Simulation summary

| compound | space group | method | mean distance d_avg of the 2 nearest atoms from the Au site [Å] |
|---|---|---|---|
| Cs2Rb2Au2PAs | Pm | DFT (r2SCAN) | 2.449 |